Computed values

- molysite (FeCl3) (space group R-3), (10-14) surface, ending in FeCl2 over Cl, from the bulk band edges: HSE06 surface electron affinity 6.18 eV
- C15H26O3S (space group P1): r²SCAN+rVV10 elastic constant (C44) 9.6 GPa, elastic constant (C55) 5.4 GPa, elastic constant (C66) 7.9 GPa, elastic constant (C14) -1.2 GPa, elastic constant (C15) -0.3 GPa, elastic constant (C16) 2.7 GPa
- Co2Pd3ZnAl3 (space group I4mm), double counting: fixed, bands: pbesol, kelvin: 600: PBEsol+DMFT at 600 K with a fixed double counting magnetic ions' share of the states at the poorer edge of the gap by DMFT, taken as 0 if there is no gap or a wide band sets it 0.00 %
- SrCu(OH)4·H2O (space group P2/c): r2SCAN electron density of states mass 10 m_e, effective density of conduction states at 300 K 8e+20 per cm³, distance to the next conduction band of its spin 0.00 eV, hole density of states mass 20 m_e, effective density of valence states at 300 K 2.2e+21 per cm³, distance to the next valence band of its spin 0.00 eV
- Mg2NiO3 (space group Immm): r²SCAN+rVV10 mass that the first step takes up as Mg 4.7 %
- Sr2O(CN2) (space group R-3m), V_O center: r²SCAN with HSE06 band edges (remark: further charges may be stable) zero phonon line (electron capture at charge +2) 3.20 eV, relaxation energy (electron capture at charge +2) 1.03 eV, mean phonon energy (electron capture at charge +2) 39 meV, lower bound on the Huang Rhys factor (electron capture at charge +2) 26.2, classical barrier to nonradiative capture (electron capture at charge +2) 1.14 eV, emission peak if radiative (electron capture at charge +2) 2.17 eV
- C12H22N2O2S2 (space group P-1): r²SCAN+rVV10 highest phonon frequency 3147 cm-1, mean phonon frequency 1244 cm-1, Debye temperature of the mean phonon frequency 2386 K, widest phonon gap 1320 cm-1, zero point energy 231.3 meV/atom, isochoric specific heat at 298 K 1.15 J/(g K)
- PdGaGe (space group F-43m): r2SCAN interband ε2 (3 eV) 14, interband ε2 (5 eV) 5.3
- (11-22) NiAs-type FeSb surface, terminated by a half layer of Fe, with Sb, Fe and Sb beneath: r2SCAN surface energy 0.65 J/m²
- Hf2NiSi (space group P21/m): r2SCAN nearest neighbours (Ni–Si) 2.34 Å, nearest neighbours (Hf–Ni) 2.64 Å
- CaMnC2O6 (space group R-3), Bi substituting for Ca, 1 in 4: mBEEF (remark: doubtful: it includes the strain energy of another functional's geometry) substitution energy 7.89 eV
- Ca2IrAuC (space group P4/mmm): r2SCAN absorption of a small sphere in water (400 to 700 nm) 26 μm²/μm³, absorption of a small sphere in water (700 to 1350 nm) 5.4 μm²/μm³
- baddeleyite (ZrO2), C_O–Si_Zr center: PBE0 (remark: the host may rearrange around C_O–Si_Zr(+6); C_O–Si_Zr(+6) may not be converged; C_O(+6) may not be converged) binding energy (positive if they attract) (C_O(+6) + Si_Zr(0) → C_O–Si_Zr(+6)) 2.05 eV
- SrSiO3 (space group Pm-3m), at 10 GPa: SG4 (remark: without LO-TO splitting) top optical phonon 683 cm⁻¹
- Ag2Zn5Ga5 (space group C2/m): r2SCAN nearest neighbours (Ag–Ga) 2.60 Å, nearest neighbours (Ag–Zn) 2.62 Å, nearest neighbours (Zn–Ga) 2.64 Å
- Sr2Au5Ga4 (space group Fmmm): r2SCAN volume 21.8 Å³ per atom